When GaPtMg2O6 [No. 146] is calculated with PBEsol, the DOS within ~0.4 eV of EF is 0.438 states/eV per atom, the isotropic shear modulus μ (Hill approximation) is 78.40 GPa, the VRH Young's modulus is 205.9 GPa, the elastic tensor component C11 is 299.1 GPa, the elastic tensor component C12 is 140.0 GPa and the elastic tensor component C13 is 130.3 GPa.

When Sr3Mg2Zn [P4/mmm] is calculated with r2SCAN (remark: metallic, and in good metals electrons carry most of the heat), the K/μ is 1.62, the vl is 3.67 km s⁻¹, the vt is 2.14 km s⁻¹, the mean sound velocity vm is 2.37 km s⁻¹, the Debye temp. is 217 K and the minimum phonon thermal conductivity is 0.42 W m-1 K-1.

When BaPt(AsO4)2 [P-3] is calculated with r2SCAN + SOC, the hole-band spin splitting is 0.00 meV, the valence-band spin-splitting strength αv is 0.00 eV Å, the spin splitting ΔCB is 0.00 meV and the spin-splitting parameter α of the conduction band is 0.00 eV Å.

We ran r2SCAN on BaTiTeO6 [P-31c] and found that its optical dielectric constant is 3.70, its vibrational part of the static dielectric constant is 9.13, its refr. index is 1.92, its refractive index anisotropy (Δn) is 0.251, its sub-bandgap reflectance is 0.100 and its electronic polarisability is 15.4 Å³ per formula unit.

When m-lanthanum niobate is calculated with r2SCAN+U, the density ρ is 5.85 g/cm³ and the signed distance to the hull of all other phases (positive above) is -84 meV per atom. In the lab, LaNbO4 (C2/c) shows a density of 5.906 g/cm³ (monoclinic, powder, X-ray density, XRD unit cell).

We ran r2SCAN on Sc2O2Te [No. 194] and found that its ε1 at 633 nm is 10 and its imaginary dielectric function ε2(633 nm) is 3.5.

We ran r2SCAN+U on MoSrSiO5 [No. 15] and found that its C44 is 25.9 GPa, its C55 is 91.9 GPa, its C66 is 50.8 GPa, its C15 is 47.6 GPa, its C25 is 12.7 GPa and its C35 is -31.0 GPa.

We ran r2SCAN+rVV10 on NpAgFrSe3 [No. 63] and found that its average QTAIM charge of Fr is 0.81 e, its average QTAIM charge of Ag is 0.18 e, its average QTAIM charge of Np is 1.89 e and its average QTAIM charge of Se is -0.96 e.